Zn₂Ag₂GeSiTe₆ [P1] by MPB, on r2SCAN with the gap of HSE06 → minimum pitch between two waveguides at 1550 nm 1079 nm